Calculated properties

hybrid DFT (HSE06) gives Sr2CaPBi (P4/mmm) a unit cell volume (Z = 1) of 179.6 Å³.
DFT (r2SCAN) predicts that ZnMg4S4Te (Imm2, #44) has a unit cell volume of 478.6 Å³ and a number of formula units Z of 2.
DFT-PBE gives cubic barium titanate (Pm-3m, #221) a unit cell volume (Z = 1) of 65.31 Å³.
hybrid DFT (HSE06) gives HfZrAl (P63/mmc) a unit cell volume (6 atoms) of 121.3 Å³.
DFT-PBEsol gives YScFe4 (F-43m) a unit cell volume of 341.2 Å³ and a number of formula units Z of 4.
DFT (r2SCAN) predicts that Zn8Pd (I4/mmm, #139) has a unit cell volume of 250.0 Å³, a number of atoms in the cell of 18 and a volume per atom of 13.89 Å³.
DFT-PBEsol predicts that ZnAu3Ba4 (Pmm2, #25) has a unit cell volume (Z = 1) of 262.7 Å³.
hybrid DFT (HSE06) gives MoSc3N4 (I-43m, #217) a unit cell volume of 689.3 Å³, a number of formula units Z of 8 and a volume per atom of 10.77 Å³.
PET-MAD-S 1.6 (machine-learned potential) gives TiHfPb2O6 (I4/mmm, #139) a unit cell volume of 261.7 Å³, a number of formula units Z of 2 and a volume per atom of 13.08 Å³.
SevenNet-0 (machine-learned potential) predicts that NbNiSi (F-43m) has a unit cell volume (Z = 4) of 181.5 Å³.
DFT (r2SCAN) predicts that BaPd2P2 (P4/mmm) has a unit cell volume (5 atoms) of 104.8 Å³.
PET-MAD-S 1.6 (machine-learned potential) predicts that SrRaSTe (Cm, #8) has a unit cell volume (32 atoms) of 1173 Å³ and a volume per atom of 36.65 Å³.
hybrid DFT (HSE06) gives AlAu (P21/m, #11) a unit cell volume of 136.3 Å³ and a number of atoms in the cell of 8.
PET-MAD-S 1.6 (machine-learned potential) gives Ti2SiGe (Pmmm, #47) a unit cell volume of 60.66 Å³, a number of formula units Z of 1 and a volume per atom of 15.16 Å³.
r²SCAN+rVV10 gives AuCs2Cl4 (Cmmm, #65) a unit cell volume (Z = 4) of 922.6 Å³.
DFT-PBEsol predicts that TiZrBa2O6 (Fm-3m, #225) has a unit cell volume of 544.6 Å³ and a number of formula units Z of 4.
rev-vdW-DF2 predicts that zinc-blende ZnTe has a unit cell volume (Z = 4) of 231.4 Å³.
DFT-PBEsol predicts that Al6Ag2Ni3Co (I4mm, #107) has a unit cell volume (24 atoms) of 312.9 Å³.
r²SCAN+rVV10 gives SnTiCa2Si2O10 (P-1, #2) a unit cell volume of 187.8 Å³, a number of formula units Z of 1 and a volume per atom of 11.74 Å³.
DFT-PBEsol predicts that AlCuNi (P3m1, #156) has a unit cell volume (Z = 1) of 36.19 Å³.
r²SCAN+rVV10 gives ordered AlSb0.5As0.5 (P-4m2, #115) a unit cell volume (16 atoms) of 412.5 Å³.
DFT (r2SCAN) predicts that Ta3Rh (Pm-3m, #221) has a unit cell volume (4 atoms) of 68.24 Å³.
MACE-MPA-0 (machine-learned potential) gives La2O2Cl5 (Cmmm, #65) (remark: doubtful: it relaxed to a cell whose proportions differ from the given one's by over 8%) a unit cell volume of 778.6 Å³ and a number of atoms in the cell of 18.
DFT (r2SCAN) gives La3Au3Sb4 (I-43d) a unit cell volume of 1064 Å³ and a number of formula units Z of 4.